* vacancy-ordered double perovskite Cs2TeCl6: r2SCAN+rVV10 mean phonon frequency (Cs) 53 cm-1, mean phonon frequency (Te) 142 cm-1, mean phonon frequency (Cl) 141 cm-1
* Sr2Ga2O5 (Pbca, orthorhombic): r2SCAN mean phonon frequency (Sr) 139 cm-1, mean phonon frequency (Ga) 250 cm-1, mean phonon frequency (O) 418 cm-1
* MgZnZrO4 (Imma, orthorhombic): r2SCAN mean phonon frequency (Mg) 327 cm-1, mean phonon frequency (Zn) 170 cm-1, mean phonon frequency (Zr) 225 cm-1, mean phonon frequency (O) 438 cm-1
* CrPS4 (C2/m, monoclinic): r2SCAN+rVV10 mean phonon frequency (Cr) 234 cm-1, mean phonon frequency (P) 399 cm-1, mean phonon frequency (S) 265 cm-1
* Eu2O3 (C2/m): r2SCAN mean phonon frequency (Eu) 135 cm-1, mean phonon frequency (O) 342 cm-1
* SrPO3F (P21/c, monoclinic): r2SCAN mean phonon frequency (Sr) 133 cm-1, mean phonon frequency (P) 640 cm-1, mean phonon frequency (O) 495 cm-1, mean phonon frequency (F) 343 cm-1
* BaCaCoN2 (C2/m, monoclinic): r2SCAN mean phonon frequency (Ba) 98 cm-1, mean phonon frequency (Ca) 206 cm-1, mean phonon frequency (Co) 215 cm-1, mean phonon frequency (N) 396 cm-1
* Zr5Sb3S (P63/mcm): r2SCAN mean phonon frequency (Zr) 149 cm-1, mean phonon frequency (Sb) 135 cm-1, mean phonon frequency (S) 280 cm-1
* Mg2HgS3 (Fdd2, orthorhombic): r2SCAN mean phonon frequency (Mg) 258 cm-1, mean phonon frequency (Hg) 57 cm-1, mean phonon frequency (S) 238 cm-1
* TiOCl (Pmmn, orthorhombic): r2SCAN+U+rVV10 mean phonon frequency (Ti) 271 cm-1, mean phonon frequency (O) 434 cm-1, mean phonon frequency (Cl) 189 cm-1
* δ-Y2S3 (P21/m, monoclinic): r2SCAN mean phonon frequency (Y) 144 cm-1, mean phonon frequency (S) 231 cm-1
* CsCuO (Cmcm, orthorhombic): r2SCAN+rVV10 mean phonon frequency (Cs) 59 cm-1, mean phonon frequency (Cu) 179 cm-1, mean phonon frequency (O) 395 cm-1
* In2CrTiF8 (P-1): r2SCAN+U+rVV10 mean phonon frequency (In) 69 cm-1, mean phonon frequency (Cr) 335 cm-1, mean phonon frequency (Ti) 310 cm-1, mean phonon frequency (F) 279 cm-1
* PbCu3V2O8Cl2 (Ibam): r2SCAN mean phonon frequency (Pb) 63 cm-1, mean phonon frequency (Cu) 193 cm-1, mean phonon frequency (V) 410 cm-1, mean phonon frequency (O) 439 cm-1, mean phonon frequency (Cl) 134 cm-1
* SrAg2TiS4 (I222, orthorhombic): r2SCAN mean phonon frequency (Ag) 74 cm-1, mean phonon frequency (Sr) 82 cm-1, mean phonon frequency (Ti) 265 cm-1, mean phonon frequency (S) 216 cm-1
* CsLaZnTe3 (Cmcm): r2SCAN+rVV10 mean phonon frequency (Cs) 54 cm-1, mean phonon frequency (La) 102 cm-1, mean phonon frequency (Zn) 119 cm-1, mean phonon frequency (Te) 94 cm-1
* CaMnO2 (Pmmn, orthorhombic): r2SCAN+U mean phonon frequency (Ca) 254 cm-1, mean phonon frequency (Mn) 170 cm-1, mean phonon frequency (O) 350 cm-1